DFT results

aluminum titanium magnesium oxide glass (Ti/(Al+Ti+Mg) = 0.19, Mg/(Al+Ti+Mg) = 0.09) / r²SCAN+rVV10 (remark: a learned potential made the glass) / ρ 3.31 g cm⁻³